Q: What does r²SCAN give for the 121Sb Mössbauer spectrum of triclinic TiNbSbO6 in P-1?
A: The Sb IS vs. InSb is -5.23 mm/s, the antimony nuclear quadrupole coupling e²Qq is 15.53 mm/s, the principal component of the electric field gradient at the antimony site is -35.4 ×10²¹ V/m² and the EFG asymmetry parameter η at the Sb site is 0.35.